Simulation summary

MoNiMn2O6 in R3, no. 146
functional: PBE+U
unit cell volume (hexagonal axes): 338.7 Å³
number of atoms in the cell: 30

CoCa2O3 in P-3m1, no. 164
functional: PET-OMat-S (machine-learned potential)
unit cell volume: 75.05 Å³
number of formula units Z: 1

Y8AsP3Sb4 in I4/mmm, no. 139
functional: MACE-MPA-0 (machine-learned potential)
unit cell volume: 857.8 Å³
number of formula units Z: 2

Zn4Pd3Mn in P4/mmm, no. 123
functional: r2SCAN
unit cell volume (8 atoms): 112.3 Å³

sodium tetratungstate in P-1, no. 2
functional: r2SCAN
unit cell volume: 505.4 Å³
number of atoms in the cell: 38
volume per atom: 13.30 Å³

BeMgSe2 in P-4m2, no. 115
functional: r2SCAN
unit cell volume: 85.81 Å³
number of atoms in the cell: 4

Zr9PdMg20O40 in C2/m, no. 12
functional: PBE0
unit cell volume (140 atoms): 1785 Å³

Rh3Y in P6_3/mmc, no. 194
functional: r2SCAN
unit cell volume (24 atoms): 410.4 Å³
volume per atom: 17.10 Å³